- FePd₈Ga₂ [No. 12]: r²SCAN + SOC spin magnetisation 0.28 T
- BaAg2SiTe2S2 [Fmm2]: r²SCAN + SOC valence-band spin splitting 0.00 meV, linear spin-splitting coefficient for holes 0.08 eV Å, conduction-electron spin splitting 0.00 meV, spin-splitting parameter α of the conduction band 0.06 eV Å
- RbAu (110) covered by CdP₂ (100): r²SCAN+rVV10 with HSE06 band edges VBM of CdP₂ relative to RbAu -0.84 eV, CBM of CdP₂ relative to RbAu 1.10 eV
- ordered NiSe₀.₇₅S₀.₂₅ [No. 31]: DFT-r2SCAN unscreened plasma frequency 2.00 eV, root-mean-square Fermi velocity 1.91 ×10⁵ m/s, resistivity–mean free path product (ρλ) 25.8 ×10⁻¹⁶ Ω m², smallest principal plasma frequency 1.49 eV, maximum Drude plasma frequency 2.61 eV, product of bulk resistivity and mean free path (ρ_0λ) along the optimal axis 16.8 ×10⁻¹⁶ Ω m²
- K₂EuBr₄ [No. 55]: r²SCAN+rVV10 conduction-band density-of-states effective mass 0.26 m₀, conduction-band effective DOS at room temperature 3.3e+18 per cm³, splitting between the lowest CB and the next like-spin CB 0.33 eV, ΔE from CBM to opposite-spin CBM 0.20 eV, hole DOS effective mass 33 m₀, effective density of states at the valence band edge at room temperature 4.8e+21 per cm³
- YP (100) on a PbBi₂S₄ (001) substrate: r²SCAN+rVV10 (remark: this method failed a lab check: work of separation) work of separation (WoS) 0.94 J/m²
- monolayer GeSe on Os(0001): r²SCAN+rVV10 (remark: the sheet didn't stay whole) unrelaxed work of separation W_sep 2.153 J/m², vertical separation d_z at the interface 2.42 Å, work function Φ of the contact 5.447 eV, vacuum level (VL) shift due to the added sheet -1.251 eV
- ordered Rb₀.₅K₁.₅AgAs [No. 6]: r²SCAN+rVV10 energy above the convex hull 4 meV/atom, E_coh per atom 2.48 eV per atom, crystallographic density D_x 3.96 g/cm3
- Ti₄Co [No. 87]: DFT-r2SCAN (remark: metallic, and in good metals electrons carry most of the heat) B/G ratio 2.35, longitudinal elastic wave velocity (v_l) 5.98 km s⁻¹, transverse acoustic velocity 3.11 km s⁻¹, average acoustic velocity 3.49 km s⁻¹, θ_D 416 K, κ_ph,min 1.1 W/(m·K)
- LiBSe₂ [No. 122]: evGW0@PBEsol strong-absorption edge at α = 10 × 10⁴ cm⁻¹ 4.840 eV, R at 589 nm 17.92 %, refractive index n (λ = 589 nm) 2.468, k at 589 nm 0.000, refractive index n (λ = 193 nm) 3.200, k at 193 nm 1.748
- BaHfN₂ [No. 129]: DFT-PBEsol total magnetic moment per atom 0.0 μB per atom
- europium hexaboride (EuB₆) [No. 221]: HSE06+D3 spin magnetic moment μ_S on the europium atom 6.86 μB
- Ag3P11 [Cm]: DFT-r2SCAN electron effective mass at 17° from the normal to the ab plane 0.44 m₀, electron effective mass m_e* at 17° from a 0.66 m₀, b-axis electron effective mass 0.97 m₀
- MgV₃O₉ [No. 15]: DFT-r2SCAN cell volume per atom 16 Å^3/atom
- Ba₂CdBi₂ [No. 36], at the lattice parameters of Ba₂MgBi₂: DFT-PBEsol (remark: doubtful: the gap is so narrow that the bands may be crossed or inverted) theoretical lowest direct bandgap 0.027 eV
- C₂₀H₂₀Cl₂MnN₄O₂ [No. 2]: r²SCAN+rVV10 conduction-band density-of-states effective mass 7.4 m₀, conduction-band effective DOS at room temperature 5e+20 per cm³, splitting between the lowest CB and the next like-spin CB 0.00 eV, hole DOS effective mass 17 m₀, effective density of states at the valence band edge at room temperature 1.7e+21 per cm³, energy offset ΔE to the next same-spin valence band 0.49 eV